Simulation summary

When NH₄CdCl₃ in #62 is calculated with r2SCAN+rVV10 shifted to the HSE06 gap, the onset of direct absorption at 1 per μm is 5.28 eV, the calculated onset above band gap is 0.18 eV, the onset of direct absorption at 10 per μm is 5.95 eV, the direct absorption at 589 nm is 0.00 per μm and the efficiency of an ideal solar cell 0.5 μm thick by direct absorption is 0.0 %.
When TiCuSi₂ in #129 is calculated with r²SCAN, the interband ε2 (0.5 eV) is 40, the interband ε2 (0.75 eV) is 23, the interband ε2 (1 eV) is 27, the interband ε2 (1.25 eV) is 21, the interband ε2 (1.5 eV) is 26 and the interband ε2 (2 eV) is 24.
We ran r²SCAN on Ru₄RhAg in #187 and found that its volume is 14.2 Å³ per atom.
When Ca₂Sn₃O₈ in #186 is calculated with r²SCAN (remark: signs depend on the cell's orientation), the ions' part of the Pockels coefficient (r33) is 1.46 pm/V, the ions' part of the Pockels coefficient (r13) is -0.23 pm/V and the ions' part of the Pockels coefficient (r51) is -0.16 pm/V.
When the Co_Ba defect in rhombohedral BaTiO₃ in #160 (in the growth limit that most favours this defect) is calculated with r2SCAN with HSE06 band edges, the formation energy with Fermi level at valence band top (charge -1) is 4.90 eV.
When SrPbTe₂ in #123 is calculated with r2SCAN+rVV10, the calculated least direct gap is 1.40 eV and the calculated band gap with spin-orbit coupling is 0.42 eV.
We ran HSE06 on Ag₂Au₃In in #65 and found that its calculated band gap is 0.00 eV.
We ran PBEsol on SrAuBi in P63/mmc and found that its lowest optical phonon at the zone centre (negative if imaginary) is -34.49 cm⁻¹.